Within HSE, Ba2Sc3GaO8 [P3] is found to have a calculated minimum direct band gap of 4.916 eV.